First-principles data

Al3 As4 In1 (Pm) by PBE0@PBE -> calculated band gap E_g 2.62 eV
Cu1 Pd1 Pt6 (Fm-3m) by r2SCAN -> reflectance at a wavelength of 450 nm 70 %, reflectance at a wavelength of 550 nm 76 %, reflectance at a wavelength of 633 nm 77 %, reflectance at a wavelength of 650 nm 77 %
Li1 Na1 O4 Si1 Sr1(100) slab (I-4) by r2SCAN -> surface energy γ 0.80 J m⁻²
SrAlNbO5 (C2/c) by r2SCAN -> elastic tensor component C44 39.2 GPa, elastic tensor component C55 99.9 GPa, elastic tensor component C66 61.0 GPa, elastic tensor component C15 60.7 GPa, elastic tensor component C25 10.4 GPa, elastic tensor component C35 -19.6 GPa
amorphous La2O3, point defect As_La, ⟨…⟩ over sites by HSE06 (remark: this method missed its lab check; a learned potential made the glass; often inside a band) -> vertical charge transition level above the VBM, charge 0 to +1 -0.08 eV, vertical (Franck–Condon) 0 → +1 transition level below the CBM 4.79 eV
BaAl2Sb2O7 (R32) by r2SCAN -> powder SHG coefficient 1.64 pm/V, maximum second-order NLO coefficient d for co-polarized fundamental and SH waves 2.38 pm/V, nonlinear optical Miller delta δ_M 0.143 pm/V
Fe5 W3 (P4/mmm) by HSE06 -> compression modulus 205 GPa
Fe1 Si1 Zr1 (Pnma) by r2SCAN -> one-dimensional r.m.s. amplitude of vibration of zirconium atoms at 0 K 0.034 Å, one-dimensional r.m.s. amplitude of vibration of iron atoms at 0 K 0.041 Å, one-dimensional r.m.s. amplitude of vibration of silicon atoms at 0 K 0.045 Å
Fe1 In1 Zr2 (P4/mmm) by r2SCAN -> principal component of the electric field gradient at the zirconium site 2.09 ×10²¹ V/m², quadrupole asymmetry parameter for zirconium 0.00, magnitude of C_Q(Zr) 8.88 MHz, Zr NQR frequency ν_NQR (highest line) 2.67 MHz, principal component of the electric field gradient at the iron site 2.03 ×10²¹ V/m², quadrupole asymmetry parameter for iron 0.00
RbBaAlF6 (P-31c) by r2SCAN -> energy above hull (E_hull) 80 meV/atom, cohesive energy 5.07 eV per atom, density 4.27 g/cc
Ca3 O12 Sn4 Sr1 (Pm) by r2SCAN (remark: signs depend on the cell's orientation) -> piezoelectric strain tensor component d31 0.0 pC/N, piezoelectric strain tensor component d32 0.1 pC/N, piezoelectric strain tensor component d33 -0.2 pC/N, piezoelectric strain tensor component d35 -0.3 pC/N
F8 Na6 Ni1 (Fm-3m) by r2SCAN+U -> atomic volume 12.7 Å^3/atom
Cu6 O8 Th1 (Fm-3m), temperature: 300, grain: 50 by Boltzmann equation in PET-OMat, on a structure that the potential relaxed and DFT didn't -> mean lattice thermal conductivity κ_L at 300 K (BTE, machine learning potential) 9.53 W/mK, maximum directional lattice thermal conductivity κ_lat at T = 300 K (BTE with MLIP force constants) 9.53 W/mK, smallest eigenvalue of κ_lat (ML potential, phonon BTE, T = 300 K) 9.53 W/mK, κ_L anisotropy (max/min) at 300 K from the phonon BTE with an ML potential 1.00, MLIP-BTE average κ_lat at 300 K with no isotope scattering 9.60 W/mK, average fractional linewidth Γ/ω at T = 300 K from the phonon BTE with an ML potential 2.25 %
Be3 F9 Rb1 Zn1 (P-6c2) by r2SCAN -> atomic volume 13.3 Å^3/atom
bismuth scandate (BiScO3) (C2/c) by r2SCAN -> energy offset between the first and second valence bands 0.01 eV
Al1 Pd2 Zn3 (C2/c) by r2SCAN -> elastic tensor component C44 68.5 GPa, elastic tensor component C55 5.1 GPa, elastic tensor component C66 69.8 GPa, elastic tensor component C15 -1.7 GPa, elastic tensor component C25 -1.6 GPa, elastic tensor component C35 4.3 GPa
Nb3 Te4 (C2/m) by r2SCAN (remark: metallic, and in good metals electrons carry most of the heat) -> K/μ 1.60, longitudinal elastic wave velocity (v_l) 4.10 km/s, transverse sound velocity 2.39 km/s, mean acoustic wave velocity 2.65 km/s, Debye temperature (Θ_D) 271 K, minimal lattice thermal conductivity (k_min) 0.58 W/mK
monoclinic hafnia, (Sn_Hf–C_O) defect complex by HSE06 -> defect magnetic moment μ in the q = +4 state 0 Bohr magnetons, defect magnetic moment μ in the q = +2 state 0 Bohr magnetons, defect magnetic moment μ in the q = -2 state 0 Bohr magnetons
Al1 Ca2 Ni4 Si3 (P-4m2) by r2SCAN -> compression modulus 116 GPa
As1 Sc4 Te3 (Cmmm), fixed La4AsTe3 cell by PBEsol -> calculated band gap E_g 0.00 eV
Ti2Pd3Pt3 (P63/mmc) by r2SCAN -> bare intraband plasma frequency ħω_p 2.57 eV, lowest of the three principal unscreened plasma energies 2.31 eV, energy of the lowest-lying plasmon 10.21 eV, solar energy absorption of an opaque layer 39 %, daylight transmittance of a 10 nm film 9 %, width of the hyperbolic region 0.00 eV
Cs2 Cu3 K1 P2 (R-3m) by r2SCAN+rVV10 shifted to the HSE06 gap -> long-wavelength refractive index 2.53, high-frequency dielectric constant ε_∞ 6.38, n at 589 nm 2.99, birefringence Δn at long wavelengths 0.160, Δn(589 nm) 0.367, direct-transition absorption onset at α = 1 × 10⁴ cm⁻¹ 2.17 eV
Cd1 I4 V1 (C2/m) by LDA -> highest spin magnetic moment among all atomic sites 2.466 Bohr magnetons
cubic perovskite rubidium calcium fluoride by r2SCAN+D4 -> compression modulus 56 GPa [measured: bulk modulus 50.33 GPa (perovskite, 298 K, adiabatic, ultrasonic pulse)]